Simulation summary

silver-germanium-antimony-selenium glass (7 at.% Ag, 7 at.% Ge, 25 at.% Sb and 61 at.% Se) by r2SCAN+rVV10 (remark: a learned potential made the glass) => density d 5.20 g/cm^3
intermetallic Pd3In (Pm-3m) by r2SCAN => lattice vibrational free energy at 50 K 23 meV per atom, lattice vibrational free energy at 100 K 17 meV per atom, lattice vibrational free energy at 200 K -6 meV per atom, lattice vibrational free energy at 298 K -42 meV per atom, lattice vibrational free energy at 600 K -195 meV per atom, lattice vibrational free energy at 1000 K -458 meV per atom
Fe2GaSi (Pm-3m) by r2SCAN => color coordinate L* 76, CIELAB a* 1, CIE b* 8, CIE 1976 a,b chroma 8
WC-type NbN by vdW-DF3-opt2 => lowest optical-branch frequency at the BZ center (negative for an imaginary mode) 517.9 1/cm
intermetallic CsTl2Bi (Pmmn) by r2SCAN+rVV10 => average volume of cesium atoms by Bader partitioning 40.1 Å^3, average volume of thallium atoms by Bader partitioning 36.1 Å^3, average volume of bismuth atoms by Bader partitioning 44.0 Å^3
potassium strontium terbium bromide (KSrTbBr6) (P-31c) by r2SCAN+rVV10 (remark: 4f levels left out) => distance to the convex hull 38 meV per atom, ρ_calc 3.82 g/cm^3
indium-tellurium-selenium glass (7 at.% In, 24 at.% Te and 69 at.% Se) by r2SCAN+rVV10 (remark: a learned potential made the glass) => vibrational specific heat (harmonic, T = 100 K) 0.206 J g⁻¹ K⁻¹, vibrational specific heat (harmonic, T = 150 K) 0.235 J g⁻¹ K⁻¹, vibrational specific heat (harmonic, T = 200 K) 0.248 J g⁻¹ K⁻¹, vibrational specific heat (harmonic, T = 250 K) 0.255 J g⁻¹ K⁻¹, vibrational specific heat (harmonic, T = 300 K) 0.258 J g⁻¹ K⁻¹, vibrational specific heat (harmonic, T = 400 K) 0.262 J g⁻¹ K⁻¹
Pt7InSi2 (I4/mmm) by r2SCAN => resistivity × MFP, worst axis 19.9 ×10⁻¹⁶ Ω m²
indium aluminum antimonide (InAlSb2) (R3m), Sb_In by DD-RSH-CAM => (+/2+) double donor level above the valence band 0.45 eV, (+/2+) double donor level below the conduction band 0.77 eV
Ag2BeGeSe4 (I-4) by r2SCAN => ρ_calc 5.53 g/cm^3, signed distance to the hull of all other phases (positive above) 8 meV per atom, energy of cohesion 3.36 eV/atom
RuB2(110) (ruthenium diboride structure) with a W(110) overlayer by r2SCAN+rVV10 (remark: this method failed its lab check) => work of separation W_sep 5.36 J/m², metal–substrate work of adhesion W_a (not exceeding 2σ_metal) 5.36 J/m², θ_c 68 deg
Ag5Au2Ga2 (C2/m) by r2SCAN => modulus of rigidity 19.0 GPa, E-modulus 53.5 GPa, Poisson ratio (ν) 0.41, ρ_calc 11.1 g/cm^3, incompressibility K 97.3 GPa, Ranganathan–Ostoja-Starzewski anisotropy index 4.9
Y/InAs(110) Schottky contact by r2SCAN with HSE06 band edges (remark: this method failed a lab check: a barrier's change between two contacts on one III–V crystal; this method failed a lab check: a barrier's change between two nitrides or other such compounds on Si or Ge) => electron barrier height -0.533 eV, hole barrier height 0.782 eV
Na2BeSiO4 (P2_1/c), Pm_Na, Wyckoff 4e, fractional coordinates (0.0, 0.21, 0.11), defect formation energy minimized over allowed chemical potentials by r2SCAN with HSE06 band edges (remark: further charges may be stable) => formation energy ΔE_f with the Fermi level at the center of the bandgap -0.26 eV
Tm2O2S(01-11) on top of MgF2(100) by r2SCAN+rVV10 with HSE06 band edges (remark: 4f levels left out) => valence band offset E_v(Tm2O2S) − E_v(MgF2) 5.33 eV, conduction band offset E_c(Tm2O2S) − E_c(MgF2) -0.173 eV
tungsten technetium germanide (W2Tc5Ge2) (I4mm) by r2SCAN => ρ_calc 12.72 g/cm^3, signed distance to the hull of all other phases (positive above) 60 meV per atom, energy of cohesion 6.14 eV/atom, total density of states (TDOS) at E_F 0.72 per eV per atom
La6AsO12 (R-3) by r2SCAN => formation enthalpy -3.16 eV/atom
β-Ga2O3 (C2/m), S_O-Vac_Ga by r2SCAN (remark: S_O–v_Ga(+5) may not be converged; S_O–v_Ga(+3) can rearrange into a lower defect; S_O–v_Ga can rearrange into a lower defect) => (3+/5+) transition level above the valence band 0.38 eV
CuInSiS4 (I-4), Al on Si's site, in the growth that favours it most by r2SCAN with HSE06 band edges => formation energy ΔE_f with the Fermi level at the center of the bandgap 0.19 eV
iron titanium oxide (FeTi2O5) (Cmcm) by r2SCAN+U => C44 62.5 GPa, C55 63.1 GPa, C66 50.6 GPa
LaSb2 (Cmce), 121Sb Mössbauer spectrum by r2SCAN+rVV10 => site-averaged isomer shift δ_IS (rel. to InSb) -0.50 mm/s
GeOF2 (P21) by r2SCAN+rVV10 => atomic volume 13.4 Å^3/atom
simple cubic Bi (Pm-3m) by r2SCAN+rVV10 => plasma energy 11.85 eV, rms electron group velocity at E_F 18.6 ×10⁵ m/s, ρ_0λ product 6.63 ×10⁻¹⁶ Ω m²
intermetallic Ba2Cu3Al5 (Ibam) by r2SCAN => resistivity × MFP, worst axis 24.6 ×10⁻¹⁶ Ω m²